Computed values

Task: estimate the r²SCAN result for orthorhombic Ba₃Ag₄Zn₄ (space group Immm).
Answer: partial DOS of Ba 5d states at EF per eV and Ba atom 0.90, partial DOS of Ag 4d states at EF per eV and Ag atom 0.030 and partial DOS of Zn 3d states at EF per eV and Zn atom 0.005

Task: estimate the Boltzmann equation in r2SCAN+rVV10 result for chalcopyrite CdSiSb₂.
Answer: Wigner coherence term as a fraction of the total lattice thermal conductivity at room temperature (r2SCAN, Boltzmann transport) 2.00 %, highest-to-lowest directional ratio of lattice thermal conductivity κl at room temperature obtained by solving the BTE with r2SCAN force constants 1.10, lowest directional κL at room temperature (r2SCAN, phonon BTE) 5.54 W/m-K, mean relative phonon linewidth at room temperature (BTE, r2SCAN) 1.00 % and isotropic average of the lattice thermal conductivity tensor at room temperature (Boltzmann transport, r2SCAN meta-GGA) 5.89 W/m-K